DFT results

- Fe5Ni7 in P4/mmm, no. 123: r²SCAN magnetic moment per formula unit 19.38 μB